Computed values

Crystal & Space group & Method & Result \\
\hline
fluorite-type Al2Cu & - & EAM (force field) & cell volume V 204.2 Å³; number of formula units Z 4 \\
PtHf3Ti12O32 & C2 & HSE & cell volume V (96 atoms) 1013 Å³; volume per atom 10.55 Å³ \\